DFT results

Li-Mg-Hg-Ga compound Li$_{4}$Mg$_{2}$HgGa (No. 115) / r2SCAN meta-GGA / luminous transmittance T$_{lum}$ for a 10 nm thin film 52 % / width of the hyperbolic region 0.00 eV / average interband ε₂ between 800 and 2500 nm 28
Ca-Mg-Au compound CaMgAu (No. 129) / r2SCAN meta-GGA / luminous transmittance T$_{lum}$ for a 10 nm thin film 33 % / width of the hyperbolic region 0.00 eV / average interband ε₂ between 800 and 2500 nm 26
Sr-Ca-Pd compound SrCa$_{4}$Pd (No. 71) / r2SCAN meta-GGA / luminous transmittance T$_{lum}$ for a 10 nm thin film 64 % / width of the hyperbolic region 0.00 eV / average interband ε₂ between 800 and 2500 nm 31
Sn$_{6}$As$_{2}$TeSe$_{3}$ (No. 12) / r2SCAN+rVV10 / luminous transmittance T$_{lum}$ for a 10 nm thin film 9 % / width of the hyperbolic region 0.04 eV / average interband ε₂ between 800 and 2500 nm 10
Sr-Ni-Ga compound Sr$_{2}$NiGa (No. 160) / r2SCAN+rVV10 / luminous transmittance T$_{lum}$ for a 10 nm thin film 49 % / width of the hyperbolic region 0.00 eV / average interband ε₂ between 800 and 2500 nm 23
Y2HfN3 (Immm) / r2SCAN meta-GGA / luminous transmittance T$_{lum}$ for a 10 nm thin film 94 % / width of the hyperbolic region 0.00 eV / average interband ε₂ between 800 and 2500 nm 3.4
Sc$_{5}$NS$_{4}$ (No. 139) / r2SCAN meta-GGA / luminous transmittance T$_{lum}$ for a 10 nm thin film 70 % / width of the hyperbolic region 0.26 eV / average interband ε₂ between 800 and 2500 nm 9.0
potassium mercury bromide (K$_{2}$Hg$_{2}$Br$_{5}$) (No. 12) / r2SCAN+rVV10 / luminous transmittance T$_{lum}$ for a 10 nm thin film 96 % / width of the hyperbolic region 1.03 eV / average interband ε₂ between 800 and 2500 nm 4.5
yttrium nickel zinc silicide (YNiZnSi$_{2}$) (No. 119) / r2SCAN meta-GGA / luminous transmittance T$_{lum}$ for a 10 nm thin film 30 % / width of the hyperbolic region 0.02 eV / average interband ε₂ between 800 and 2500 nm 26
Sc$_{3}$P$_{2}$Se (No. 164) / r2SCAN meta-GGA / luminous transmittance T$_{lum}$ for a 10 nm thin film 47 % / width of the hyperbolic region 0.23 eV / average interband ε₂ between 800 and 2500 nm 9.8